Task: estimate the r2SCAN+rVV10 result for RhPtTe₆ (space group #148).
Answer: CIELAB lightness L* 83, a* (CIELAB colour) 1, yellowness (b*) -1 and chroma C* 1

Q: What does r2SCAN give for PtPd₂Te₄ (space group #12)?
A: The CIELAB lightness L* is 85, the a* (CIELAB colour) is 0.00, the yellowness (b*) is 7 and the chroma C* is 7.

Task: estimate the r2SCAN result for Ga₄Zn₃Ba (space group #123).
Answer: CIELAB lightness L* 83, a* (CIELAB colour) -1, yellowness (b*) -3 and chroma C* 3

Q: What does r2SCAN give for Pd₂YSr (space group #123)?
A: The CIELAB lightness L* is 80, the a* (CIELAB colour) is -2, the yellowness (b*) is 15 and the chroma C* is 15.

Task: estimate the r2SCAN result for Nb6RhPd (space group I4/mmm).
Answer: CIELAB lightness L* 86, a* (CIELAB colour) -3, yellowness (b*) 8 and chroma C* 8

Q: What does r2SCAN+rVV10 give for Ba₂SiS (space group #63)?
A: The CIELAB lightness L* is 60, the a* (CIELAB colour) is 1, the yellowness (b*) is -3 and the chroma C* is 3.

Task: estimate the r2SCAN+rVV10 result for SnHg₂Rb₂I₄ (space group #139).
Answer: CIELAB lightness L* 59, a* (CIELAB colour) -3, yellowness (b*) 5 and chroma C* 6

Q: What does r2SCAN give for CuBeCr4S8 (space group F-43m)?
A: The CIELAB lightness L* is 65, the a* (CIELAB colour) is -3, the yellowness (b*) is -2 and the chroma C* is 4.

Task: estimate the r2SCAN result for Au₄ZrMg (space group #65).
Answer: CIELAB lightness L* 76, a* (CIELAB colour) -4, yellowness (b*) -2 and chroma C* 5

Q: What does r2SCAN give for Ir₂Ta₅Ti (space group #115)?
A: The CIELAB lightness L* is 84, the a* (CIELAB colour) is 0.00, the yellowness (b*) is -2 and the chroma C* is 2.

Task: estimate the r2SCAN result for Sn₂PtMg (space group #11).
Answer: CIELAB lightness L* 82, a* (CIELAB colour) 1, yellowness (b*) 0.00 and chroma C* 1

Q: What does r2SCAN give for ordered Mg₂.₅Zn₀.₅Ga₂ (space group #123)?
A: The CIELAB lightness L* is 90, the a* (CIELAB colour) is 14, the yellowness (b*) is 7 and the chroma C* is 16.

Q: What does r2SCAN give for Au₈CuSi₂ (space group #71)?
A: The CIELAB lightness L* is 86, the a* (CIELAB colour) is 0.00, the yellowness (b*) is 5 and the chroma C* is 5.

Q: What does r2SCAN give for Th2RhB10 (space group Pbam)?
A: The CIELAB lightness L* is 67, the a* (CIELAB colour) is 6, the yellowness (b*) is 2 and the chroma C* is 7.

Task: estimate the r2SCAN result for Ga₂RhRuY (space group #119).
Answer: CIELAB lightness L* 78, a* (CIELAB colour) -2, yellowness (b*) 9 and chroma C* 9

Task: estimate the r2SCAN result for TiMn3Co4 (space group Im-3m).
Answer: CIELAB lightness L* 77, a* (CIELAB colour) -3, yellowness (b*) -4 and chroma C* 5